Calculated properties

formula, space group, functional, result
Al1 Cu4 W1, "Cmmm, orthorhombic", PBEsol, unit cell volume 151.0 Å³; number of atoms in the cell 12
Cd1 Ge1 N2, "I4̄2d, tetragonal", MACE-MPA-0 (machine-learned potential), unit cell volume 216.2 Å³; number of formula units Z 4; volume per atom 13.51 Å³
Te6 Ti1 W2, "P6̄m2, hexagonal", rVV10, unit cell volume 252.0 Å³; number of formula units Z 1
Bi2 O2 S1, "Pnnm, orthorhombic", PET-OMat-S (machine-learned potential), unit cell volume (10 atoms) 184.4 Å³
LaPS, Pnma, HSE06, unit cell volume 552.2 Å³; number of atoms in the cell 24
ordered Ti₂Mo₀.₅W₀.₅Al₃, "C2/m, monoclinic", r²SCAN+SOC, unit cell volume (24 atoms) 374.6 Å³
Ag1 Ba1 Ge2 In1, "I4̄m2, tetragonal", r2SCAN, unit cell volume 246.1 Å³; number of formula units Z 2
Ca2BiAs2, P4/mbm, r²SCAN+rVV10, unit cell volume 253.6 Å³; number of atoms in the cell 10; volume per atom 25.36 Å³
VPd14Ga, P4/mmm, r2SCAN, unit cell volume (Z = 1) 235.8 Å³
KCuC2, P4/mmm, PET-MAD-S 1.6+D3(BJ) (machine-learned potential), unit cell volume 87.20 Å³; number of formula units Z 1
Al1 Mo1 Pt1 W1, "F4̄3m, cubic", BEEF-vdW, unit cell volume (Z = 4) 248.9 Å³
orthorhombic ZnSnN₂, "Pna2₁, orthorhombic", LDA, unit cell volume 210.9 Å³; number of atoms in the cell 16
EuCuCoP2, I-4m2, PBEsol, unit cell volume 144.0 Å³; number of atoms in the cell 10; volume per atom 14.40 Å³
Ge1 Hf1 Ir1, "P6̄m2, hexagonal", r2SCAN, unit cell volume (Z = 1) 49.39 Å³
Ti3Co2Rh, P4/mmm, r2SCAN, unit cell volume (6 atoms) 82.98 Å³
Al1 Ga1 Mg6, "Amm2, orthorhombic", PBEsol, unit cell volume 328.6 Å³; number of formula units Z 2